{"formula": "Na2Ag2Br3I", "sg": "P4/mmm", "xc": "PBE0", "remark": "doubtful: the cell and its end members may not have kept one structure", "ΔH_mix relative to Na4Br3I (Pm-3m) and Ag4Br3I (Pm-3m) [meV atom⁻¹]": 14.70}